Computed values

| Crystal | Space group | Theory | Remark | Result |
|---|---|---|---|---|
| Sc4InN5 | C2/m | DFT-PBEsol | - | conventional cell volume 228.6 Å³; number of formula units Z 2 |
| Ga4BaSe7 | Pc | revPBE+D3 | - | cell volume V (Z = 2) 616.6 Å³; volume per atom 25.69 Å³ |
| YInSe2 | R-3m | r²SCAN+rVV10 | - | unit cell volume (hexagonal axes) 336.2 Å³; number of formula units Z 3 |
| CoThP | I41md | DFT-PBE | - | unit cell volume (12 atoms) 217.4 Å³; volume per atom 18.12 Å³ |
| ReMo3S5Se3 | Pm | GFN1-xTB (tight binding) | doubtful: it relaxed to a cell whose proportions differ from the given one's by over 8% | cell volume V 221.0 Å³; number of atoms in the cell 12 |
| Co2ZrSi2 | I4/mmm | DFT-PBE | - | cell volume V (10 atoms) 135.6 Å³ |
| BaMgSe2 | P63/mmc | SG4 | - | cell volume V (Z = 2) 211.9 Å³ |
| TiHfCl8 | P2 | PBE+D3(BJ) | - | conventional cell volume 261.7 Å³; number of formula units Z 1; volume per atom 26.17 Å³ |
| K2BrI | P4/mmm | DFT-PBE | - | volume of the unit cell 146.9 Å³; number of formula units Z 1 |
| In3Sn2 | P-3m1 | HSE03 | - | cell volume V (Z = 1) 146.1 Å³ |
| Sn2HfSrO6 | F-43m | DFT-PBEsol | - | volume of the unit cell 543.3 Å³; number of formula units Z 4; volume per atom 13.58 Å³ |
| Ag2La5 | C2/c | DFT-r2SCAN | - | conventional cell volume (28 atoms) 927.4 Å³; volume per atom 33.12 Å³ |
| PdGeS | Pca21 | DFT-r2SCAN | - | unit cell volume (12 atoms) 207.1 Å³ |
| BiAlO3 | R3m | PET-OMat-S (machine-learned potential) | - | unit cell volume (hexagonal axes) 172.5 Å³; number of atoms in the cell 15; volume per atom 11.50 Å³ |
| Mo4S5SeTe2 | Cm | MACE-MPA-0+D3(BJ) (machine-learned potential) | - | volume of the unit cell 479.3 Å³; number of formula units Z 2 |
| AlRhCa | P-62m | DFT-HSE06 | - | cell volume V (Z = 3) 171.0 Å³; volume per atom 19.00 Å³ |
| Zr3O2 | Amm2 | DFT-r2SCAN | - | cell volume 151.4 Å³; number of formula units Z 2 |
| Sr2NaSbO | P4/mmm | AM05 | - | cell volume 121.3 Å³; number of formula units Z 1 |
| Zn4LaSr3 | P4/mmm | DFT-r2SCAN | - | volume of the unit cell 227.9 Å³; number of atoms in the cell 8 |
| TiS2Br2 | C2/m | r²SCAN+D3(BJ) | - | conventional cell volume (20 atoms) 478.2 Å³ |
| Sr2YSbO6 | Fm-3m | DFT-r2SCAN | - | cell volume (Z = 4) 573.2 Å³ |
| Rb2TeI2Cl4 | I4/m | r²SCAN+rVV10 | - | cell volume 619.4 Å³; number of atoms in the cell 18 |
| Te4Se5 | P1 | DFT-PBEsol | - | unit cell volume (9 atoms) 248.2 Å³ |
| BeLiKTe2 | P3m1 | LAK | - | conventional cell volume 139.5 Å³; number of atoms in the cell 5; volume per atom 27.89 Å³ |
| SiNH | Pca21 | DFT-r2SCAN | - | conventional cell volume 142.0 Å³; number of atoms in the cell 12; volume per atom 11.83 Å³ |
| Tl3GeS3 | C2/m | vdW-DF3-opt2 | - | unit cell volume (Z = 4) 938.0 Å³ |
| SiSSe | P3m1 | PBE+D3(BJ) | - | unit cell volume (3 atoms) 57.86 Å³ |
| Li3B13N13 | Pm | r²SCAN+rVV10 | - | cell volume V (Z = 1) 255.5 Å³; volume per atom 8.810 Å³ |
| LaTeF | P63/mmc | r²SCAN+rVV10 | - | cell volume (Z = 2) 143.9 Å³; volume per atom 23.99 Å³ |
| In2Ca3As4 | C2/m | PET-OMat-S (machine-learned potential) | - | unit cell volume 516.5 Å³; number of formula units Z 2 |
| Al2Be2Cu2Co3 | I4/mmm | DFT-PBEsol | - | unit-cell volume (Z = 2) 184.9 Å³ |
| AlNiTi2 | I4/mmm | DFT-PBEsol | - | unit-cell volume 227.4 Å³; number of atoms in the cell 16 |